Calculated properties

crystal	space group	functional	result	experimental value
tetragonal I3 K5 O2 Rb2	I4/mmm, no. 139	r2SCAN+rVV10 shifted to the HSE06 gap	refractive index at long wavelengths 1.72; electronic permittivity 2.95; refractive index at 589 nm 1.77; birefringence at long wavelengths 0.025; birefringence at 589 nm 0.034; onset of direct absorption at 1 per μm 2.54 eV	-
Ca(H2PO4)2·H2O	P-1	r2SCAN+rVV10 shifted to the HSE06 gap	refractive index at long wavelengths 1.53; electronic permittivity 2.34; refractive index at 589 nm 1.54; birefringence at long wavelengths 0.037; birefringence at 589 nm 0.038; Abbe number 88	refractive index = 1.5292
CHAgO2	Pccn	r2SCAN+rVV10 shifted to the HSE06 gap	refractive index at long wavelengths 1.80; electronic permittivity 3.25; refractive index at 589 nm 1.84; birefringence at long wavelengths 0.128; birefringence at 589 nm 0.139; Abbe number 35	-
monoclinic Cu1 O8 W2 Y1	P2/c, no. 13	r2SCAN shifted to the HSE06 gap	refractive index at long wavelengths 2.39; electronic permittivity 5.70; refractive index at 589 nm 2.70; birefringence at long wavelengths 0.337; birefringence at 589 nm 0.548; onset of direct absorption at 1 per μm 2.33 eV	-
trigonal Bi1 I6 Mn1 Rb1	P312, no. 149	r2SCAN+U+rVV10 shifted to the HSE06 gap	refractive index at long wavelengths 2.17; electronic permittivity 4.70; refractive index at 589 nm 2.32; birefringence at long wavelengths 0.073; birefringence at 589 nm 0.105; Abbe number 10	-
tetragonal copper bismuth oxide	I4/mmm, no. 139	r2SCAN shifted to the HSE06 gap	refractive index at long wavelengths 2.64; electronic permittivity 6.95; refractive index at 589 nm 3.11; birefringence at long wavelengths 0.374; birefringence at 589 nm 0.874; onset of direct absorption at 1 per μm 2.12 eV	-
trigonal Cs1 I6 Sc1 V1	P312, no. 149	r2SCAN+U+rVV10 shifted to the HSE06 gap	refractive index at long wavelengths 1.94; electronic permittivity 3.75; refractive index at 589 nm 2.02; birefringence at long wavelengths 0.042; birefringence at 589 nm 0.061; Abbe number 14	-
trigonal Cu2 Er1 O4 Tb1	P3̄m1, no. 164	r2SCAN shifted to the HSE06 gap	refractive index at long wavelengths 2.06; electronic permittivity 4.26; refractive index at 589 nm 2.15; birefringence at long wavelengths 0.147; birefringence at 589 nm 0.189; Abbe number 17	-